[r²SCAN+rVV10] RhCoTa10 (I4/mmm): unit cell volume = 404.2 Å³, number of atoms in the cell = 24, volume per atom = 16.84 Å³